Computed values

double perovskite Cs2InBiBr6 (Fm-3m) | PBEsol | conventional cell volume (Z = 4) 1582 Å³
SrCa3Au4Sb4 (Fmm2) | PBEsol | conventional cell volume (48 atoms) 1249 Å³
Ca4IrPt (C2/c) | PBEsol | conventional cell volume 622.9 Å³ | number of atoms in the cell 24 | volume per atom 25.95 Å³
Al1 B2 N4 Sc1 (P3m1, No. 156) | MACE-MPA-0 (machine-learned potential) | conventional cell volume 72.45 Å³ | number of formula units Z 1
Sn1 Ta3 (Pm-3n, No. 223) | vdW-DF3-opt2 | conventional cell volume 147.4 Å³ | number of formula units Z 2
Hg1 Na6 Te3 (I4/mmm, No. 139) | r2SCAN+rVV10 | conventional cell volume 595.4 Å³ | number of atoms in the cell 20 | volume per atom 29.77 Å³
Lu3 Zr1 (I4/mmm, No. 139) | PBE | conventional cell volume (8 atoms) 216.2 Å³
IrSe2 (P42/mnm) | r2SCAN | conventional cell volume 124.5 Å³ | number of atoms in the cell 6 | volume per atom 20.75 Å³
Au2 S2 Se2 Si1 Zn1 (C2, No. 5) | optB86b-vdW (remark: doubtful: this method may have relaxed the cell to another structure than the given one) | conventional cell volume 356.7 Å³ | number of atoms in the cell 16
CuZr24W7N48 (Cm) | r2SCAN | conventional cell volume (160 atoms) 1987 Å³
Pt4AgTiCu4 (Pmmm) | optB88-vdW | conventional cell volume (10 atoms) 145.9 Å³
Ga2 S4 Sb1 (P4/nnc, No. 126) | r2SCAN+rVV10 | conventional cell volume (28 atoms) 653.8 Å³
C (Fd-3m) | PBEsol | conventional cell volume 44.78 Å³ | number of atoms in the cell 8 | volume per atom 5.598 Å³
ordered AgSe<sub>0.5</sub>S<sub>0.5</sub> (Cm, No. 8) | r2SCAN | conventional cell volume 165.8 Å³ | number of atoms in the cell 8
Na2MnV3O8 (R3c) | PBE+U | conventional cell volume (hexagonal axes, Z = 6) 1011 Å³ | volume per atom 12.04 Å³
ordered Hf<sub>0.5</sub>Ti<sub>0.5</sub>S<sub>2</sub> (P-3m1, No. 164) | r2SCAN+D3(BJ) | conventional cell volume (6 atoms) 124.0 Å³
HoOs2Sn2 (I4/mmm) | PBEsol | conventional cell volume (Z = 2) 210.9 Å³
B1 Co1 La2 Zn1 (P4/nmm, No. 129) | r2SCAN+rVV10 | conventional cell volume (10 atoms) 200.5 Å³
Cr1 Hf2 N1 (R-3m, No. 166) | HSE03 | conventional cell volume (hexagonal axes) 196.8 Å³ | number of formula units Z 3 | volume per atom 16.40 Å³
N1 Ta3 (P6<sub>3</sub>22, No. 182) | r2SCAN | conventional cell volume 117.9 Å³ | number of formula units Z 2 | volume per atom 14.74 Å³
delafossite copper indium oxide | PBEsol | conventional cell volume (hexagonal axes) 164.2 Å³ | number of atoms in the cell 12
Cd3(AsO4)2 (P21/c) | r2SCAN | conventional cell volume 734.2 Å³ | number of formula units Z 4
C54-titanium disilicide | BLYP | conventional cell volume 359.5 Å³ | number of atoms in the cell 24 | volume per atom 14.98 Å³
Tl2CuMnCl6 (Pbam) | r2SCAN+rVV10 | conventional cell volume 466.0 Å³ | number of formula units Z 2 | volume per atom 23.30 Å³
In1 S3 Sm1 (Pmc2<sub>1</sub>, No. 26) | r2SCAN | conventional cell volume 233.3 Å³ | number of formula units Z 2
Hf3 Mn1 O1 (Pm-3m, No. 221) | revTPSS | conventional cell volume (Z = 1) 81.87 Å³
Y3Rh2Sb3 (I4/mmm) | r2SCAN | conventional cell volume (16 atoms) 388.0 Å³ | volume per atom 24.25 Å³
F6 Na1 Ni1 Tl2 (I4/mmm, No. 139) | SevenNet-0 (machine-learned potential) (remark: doubtful) | conventional cell volume (20 atoms) 292.6 Å³ | volume per atom 14.63 Å³
B1 Ga1 P2 (P3m1, No. 156) | LDA | conventional cell volume 123.9 Å³ | number of atoms in the cell 8
Cu2 Hg1 S3 Se1 Si1 (Cm, No. 8) | r2SCAN | conventional cell volume (Z = 2) 319.8 Å³ | volume per atom 19.99 Å³
As1 Cu1 S1 (P-3m1, No. 164) | HISS | conventional cell volume 115.8 Å³ | number of formula units Z 2
Cr3 Ge1 N1 (P-42<sub>1</sub>m, No. 113) | PBE | conventional cell volume 112.0 Å³ | number of atoms in the cell 10